1. wurtzite MgTe: AM05 unit-cell volume (Z = 2) 135.4 Å³